Calculated properties

RbIBr2 in R-3m, #166, uniaxially strained by +2.4% along [0001], zero transverse strain
functional: MS1
electron band mass: 0.87 mₑ

Ag2Sc4BiAsSe4 in C222, #21
functional: r2SCAN+rVV10+SOC
harmonic mean of the directional hole effective masses: 2.173 mₑ

Ir(001) on top of BaO-ended cubic perovskite-type BaTiO3(001)
functional: r2SCAN+rVV10 with HSE06 band edges
remark: the interface didn't stay intact
Ec − EF at the interface: 1.56 eV

AuGeTe in Pmn21
functional: r2SCAN+rVV10
centre-to-centre layer separation in the crystal: 8.39 angstrom
shortest interlayer contact: 4.03 angstrom